[DFT (r2SCAN)] Sn3NiFe2 [Cmmm]: ρ = 8.14 g/cm^3, energy above the convex hull of competing phases = 106 meV per atom, cohesive energy = 3.90 eV per atom, N(EF) = 0.66 per eV per atom
[DFT (r2SCAN)] IrSiTe [P21/c]: rms vibrational amplitude of iridium along a single axis at T = 298 K = 0.053 Å, rms vibrational amplitude of silicon along a single axis at T = 298 K = 0.065 Å, rms vibrational amplitude of tellurium along a single axis at T = 298 K = 0.060 Å
[r2SCAN+U] KNiIrF6 [Imma]: 2p-projected electron count per F site in the occupied bands = 5.6, centroid of the occupied F 2p PDOS (E_VBM = 0) = -5.14 eV
[hybrid DFT (HSE06)] Bi2S2Se [Immm], As substituting for Se, 11.1% As: calculated maximum bandgap in the neighbourhood of the Fermi energy = 0.946 eV, calculated energy gap between occupied and unoccupied states = 0.946 eV, total spin moment per cell = 1 μ_B, largest on-site spin moment = 0.417 μ_B
[DFT (r2SCAN)] Zn2Ca2Si3 [Cmcm]: 3d-projected electron count per Zn site in the occupied bands = 10, barycentre of the filled part of the Zn 3d band referenced to the Fermi energy = -8.35 eV, 3p-projected electron count per Si site in the occupied bands = 3.8, barycentre of the filled part of the Si 3p band referenced to the Fermi energy = -3.52 eV
[DFT (r2SCAN)] Ga2In2Mg3 [P-1]: C11 = 80.1 GPa, C12 = 28.2 GPa, C13 = 31.6 GPa, C22 = 61.0 GPa, C23 = 42.5 GPa, C33 = 84.1 GPa
[DFT (r2SCAN)] NbTa2AsB2 [Amm2], using the Ta2NbAsP2 cell parameters: wavenumber of the lowest-lying optical phonon at the Brillouin zone centre (negative if imaginary) = -108.5 1/cm
[DFT (r2SCAN)] Co2ThGeC [Cmcm]: heat of formation = -0.4 eV per atom
[derived from HSE06, and from the study of self-trapping (r2SCAN, with the carrier's self-interaction removed), with any spin-orbit correction] sodium sulfite (Na2SO3) [P-3]: calculated energy gap, corrected for any spin-orbit coupling, minus the depth of the self-trapped electron state below the CBM = 2.30 eV
[DFT (r2SCAN)] Al3Hf4SiC7 [P3m1]: resistivity scaling figure of merit ρ0 × λ = 45.0 10⁻¹⁶ Ω m², ρ0λ along the optimal transport axis = 30.1 10⁻¹⁶ Ω m², spin polarization of the current (negative for minority spin) = 0.00 %
[DFT (r2SCAN)] Ca2SrS3 [P-3m1], absolute temperature 300 K: κph ∥ a = 9.9 W m⁻¹ K⁻¹, lattice thermal conductivity κl in the b direction = 9.9 W m⁻¹ K⁻¹, κL,c = 7.2 W m⁻¹ K⁻¹
[r2SCAN+U] RhNiBi2O8 [P2/m]: unsigned on-site spin magnetic moment (Ni, w/ SOC) = 1.64 μ_B, unsigned on-site spin magnetic moment (Rh, w/ SOC) = 0.50 μ_B
[r2SCAN+rVV10] La3C2 [P-3m1]: K0 = 39 GPa
[DFT (r2SCAN)] Sn2ZnSr8 [C2/m]: net spin moment = 0.2 μB per atom
[DFT (r2SCAN)] Al6Zr2Y [P6/mmm]: Drude plasma frequency = 4.47 eV, root-mean-square Fermi velocity = 6.81 ×10⁵ m/s, bulk resistivity × electron mean free path = 17.2 ×10⁻¹⁶ Ω m², smallest principal plasma frequency = 2.69 eV, highest plasma frequency ωp in any direction = 6.74 eV, ρλ product along the best axis = 8.06 ×10⁻¹⁶ Ω m²
[hybrid DFT (HSE06)] AlGaV2O8 [Cm]: Γ-point frequency of the computational cell's topmost phonon branch = 1018 1/cm, mixing energy relative to AlVO4 and GaVO4 in the C2/m structure = 5.532 meV per atom
[DFT (r2SCAN)] Ag9LaCa2 [R-3m]: small-sphere absorption in water over the 400–700 nm range = 45 μm²/μm³, small-sphere absorption in water over the 700–1350 nm range = 3.3 μm²/μm³
[DFT (r2SCAN)] Na2PtSe2O6 [C2/m]: Vzz at the Na nucleus = 1.26 ×10²¹ V/m², quadrupole asymmetry parameter for sodium = 0.94, magnitude of CQ(Na) = 3.17 MHz, Na NQR frequency ν_NQR (highest line) = 1.80 MHz, Vzz at the Se nucleus = -35.5 ×10²¹ V/m², quadrupole asymmetry parameter for selenium = 0.03
[DFT (r2SCAN)] SnGeO4 [I41md]: position of the strongest infrared absorption band = 256 1/cm, intensity of the strongest infrared line = 1328 km/mol, total infrared absorption intensity = 4820 km/mol, frequency of the highest polar LO mode = 785 1/cm
[hybrid DFT (HSE06)] HgAg2SiSe4 [Pmn21]: onset of the high-absorption region (α ≥ 10/μm) = 2.519 eV, optical reflectivity at a wavelength of 589 nm = 25.17 %, index of refraction at 589 nm = 2.981, imaginary refractive index (589 nm) = 0.295, index of refraction at 193 nm = 2.237, imaginary refractive index (193 nm) = 1.551
[DFT (r2SCAN)] Sr2AgCu3P4 [C222], Mn substituting for Cu (5-fold site), 1 in 9: density of states within about 0.4 eV of the Fermi energy = 0.316 states/eV per atom
[r2SCAN+U] NpNaK2Cl6 [P21/c]: energy separation between the spin-up and spin-down valence band maxima = 2.41 eV, energy of the other spin channel's band edge above the conduction band minimum = 0.78 eV
[DFT (r2SCAN)] Zr3Ni8Zn [R3m]: Vzz at the Zn nucleus = -0.39 ×10²¹ V/m², quadrupole asymmetry parameter for zinc = 0.00, magnitude of CQ(Zn) = 1.14 MHz, Zn NQR frequency ν_NQR (highest line) = 0.342 MHz
[DFT (r2SCAN)] Sn3Pt4NiBa2 [P-4m2]: ρ = 10.5 g/cm^3